Calculated properties

hybrid DFT (HSE06) gives Hf2NSe in #160 a density of states within about 0.2 eV of the Fermi level of 0.477 states/eV per atom and a mean Fermi velocity of 5.436 10⁵ m/s.
r2SCAN+rVV10 with HSE06 band edges gives the Si(S) defect in Ac3Si2S8I in #15 (Wyckoff position 8f (0.22, 0.43, 0.41), at the chemical potential limit most favorable to the defect) (remark: further charges may be stable) a formation energy with Fermi level at valence band top (charge -2) of 8.54 eV.
DFT (r2SCAN) gives Sr2CuGeSi2 in #69 a wavelength (dip in reflectance) of 400 nm and a reflectance (dip in reflectance) of 41 %.
DFT (r2SCAN) predicts that Er2(CO3)3 in I213 has a mean Bader charge (Er) of 2.31 e, a mean Bader charge (C) of 2.39 e and a mean Bader charge (O) of -1.31 e.
DFT-PBEsol predicts that Ag2SiTe3 in #9 has an elastic Debye temperature of 174.0 K.
DFT (LDA) predicts that AuSn2In in #123 has a formation energy of 0.0 eV per atom.
DFT (r2SCAN) predicts that Sr2MgPt3Zn4 in #115 has a shear modulus of 23.8 GPa, a Young's modulus of 65.1 GPa, a Poisson ratio of 0.37, a density of 8.67 g/cm³, a hydrostatic bulk modulus of 80.2 GPa and a universal anisotropy index of 0.50.
r2SCAN+rVV10 gives InSe (0001) (P63/mmc) deposited on Tm2O3 (110) (Ia-3) a work of separation of 0.42 J/m², a shortest distance across of 2.98 Å and an interface dipole of 0.21 eV.